DFT results

1. HfZrO4 (HZO) in Pc, V_O-Si_Hf, an ordered alloy: DFT-HSE06 (remark: some electrons of Si_Hf(-2) may be the host's own) E_bind (E_F at the CBM, positive = bound) 0.22 eV
2. monoclinic HfO2 in P21/c, W on Hf's site next to a vacancy of Hf: DFT-HSE06 (remark: W_Hf–v_Hf(-4) may not be converged; W_Hf–v_Hf can rearrange into a lower defect; some electrons of W_Hf(-3) may be the host's own; v_Hf(-4) may not be converged) E_bind (E_F at the CBM, positive = bound) -0.89 eV
3. monoclinic zirconia, F_i-Sr_Zr: DFT-HSE06 (remark: Sr_Zr–F_i can rearrange into a lower defect; F_i can rearrange into a lower defect) E_bind (E_F at midgap, positive = bound) 0.35 eV, E_bind (E_F at the CBM, positive = bound) 0.35 eV
4. diamond cubic silicon in Fd-3m, Na_i-In_Si: DFT-r2SCAN E_bind ((In_Si-Na_i)^0 formed from In_Si^- + Na_i^+, positive = bound) 0.66 eV
5. α-quartz silica, F_i-F_i: DFT-r2SCAN (remark: the host may rearrange around F_i–F_i(0); F_i can rearrange into a lower defect) E_bind ((F_i-F_i)^0 formed from F_i^0 + F_i^0, positive = bound) 1.90 eV
6. wurtzite AlN in P63mc, Be on Al's site next to Ca on Al's site: DFT-HSE06 (remark: the host may rearrange around Be_Al–Ca_Al(+2)) E_bind ((Be_Al-Ca_Al)^2+ formed from Be_Al^0 + Ca_Al^+ + h⁺, positive = bound) 1.01 eV
7. alpha-alumina, V_Al-Si_Al: DFT-HSE06 (remark: Si_Al–v_Al(+3) can rearrange into a lower defect; the host may rearrange around Si_Al–v_Al(+3); Si_Al–v_Al can rearrange into a lower defect; v_Al(+2) can rearrange into a lower defect; the host may rearrange around v_Al(+2); v_Al can rearrange into a lower defect) E_bind ((Si_Al-V_Al)^3+ formed from Si_Al^+ + V_Al^2+, positive = bound) -0.41 eV